First-principles data

[DFT (r2SCAN)] hexagonal Mn2Co8Ir10B (P63/mmc), (0001) surface: adsorption energy of H2O by r2SCAN = -0.59 eV